Computed values

| crystal | space group | method | result |
|---|---|---|---|
| Nb2V3Mo2 | R-3m | r²SCAN | unit cell volume (hexagonal axes, 21 atoms) 321.3 Å³; volume per atom 15.30 Å³ |
| In<sub>4</sub>Ga<sub>4</sub>As<sub>4</sub>Bi<sub>3</sub>Sb | R3m | r2SCAN+D3(BJ)-ATM | unit cell volume (hexagonal axes, Z = 3) 1413 Å³; volume per atom 29.45 Å³ |
| Al<sub>2</sub>Te<sub>3</sub> | Imm2 | PET-MAD-S 1.6 (machine-learned potential) | unit cell volume (10 atoms) 324.4 Å³; volume per atom 32.44 Å³ |
| Mn<sub>2</sub>SeTe | P-6m2 | GGA-PBEsol | unit cell volume 78.42 Å³; number of formula units Z 1 |